Calculated properties

Compound & Space group & System & Theory & γ$_{surf}$ [J/m^2] \\
\hline
CuBTe2 & I-42d & (101) surface & r2SCAN+rVV10 & 0.66 \\
AuSn & P4/mmm & (110) surface plane, 4.9 Å thick & DFT-PBEsol & 0.49 \\